Computed values

Within r2SCAN+rVV10, orthorhombic Ba1 O6 Pb1 Ti2 [Amm2, orthorhombic] is found to have a unit cell volume (Z = 2) of 254.4 Å³ and a volume per atom of 12.72 Å³.

cubic B1 Ga3 P4 [P-43m, cubic] was studied in DFT-PBE, where its unit cell volume equals 146.4 Å³ and its number of atoms in the cell equals 8.

Within DFT-PBE, 3C-BaCrO$_{3}$ (remark: not the ground state) is found to have a unit cell volume of 62.42 Å³ and a number of formula units Z of 1.

Within PET-OMat-S (machine-learned potential), wurtzite MgS is found to have a unit cell volume (4 atoms) of 92.31 Å³.

triclinic N4 Sr2 Ti1 Zn2 [P-1, triclinic] was studied in DFT (r2SCAN), where its unit cell volume equals 266.2 Å³, its number of atoms in the cell equals 18 and its volume per atom equals 14.79 Å³.

tetragonal F4 Nb1 [I4/mmm, tetragonal] was studied in DFT (LDA), where its unit cell volume (Z = 2) equals 119.5 Å³.

WGeSi [I4mm] was studied in DFT-PBE, where its unit cell volume equals 87.11 Å³ and its number of atoms in the cell equals 6.

Within PBE+D3(BJ), hexagonal Ga1 In1 Se2 [P-6m2, hexagonal] is found to have a unit cell volume of 215.0 Å³, a number of formula units Z of 2 and a volume per atom of 26.87 Å³.

Within DFT (r2SCAN), zinc-blende SiGe [F-43m] is found to have a unit cell volume of 170.4 Å³ and a number of formula units Z of 4.

Within AM05, tetragonal K1 Li1 Se1 [P4/nmm, tetragonal] is found to have a unit cell volume (6 atoms) of 146.3 Å³ and a volume per atom of 24.38 Å³.

tetragonal Ba1 Li2 Se2 [I4/mmm, tetragonal] was studied in PET-OMAD-S (machine-learned potential), where its unit cell volume equals 223.5 Å³, its number of atoms in the cell equals 10 and its volume per atom equals 22.35 Å³.

Within DFT (r2SCAN), triclinic Be1 P2 Zn2 [P1, triclinic] is found to have a unit cell volume of 661.6 Å³ and a number of atoms in the cell of 40.